Computed values

## Nb2C (space group P-3m1), dilute Cu solute
r²SCAN results
heat of solution of Cu: 2.54 eV
heat of solution of Cu at saturation: 2.54 eV
change of volume by one atom of Cu: -3.9 Å³
excess of the heat at saturation over that from the element: 0.00 eV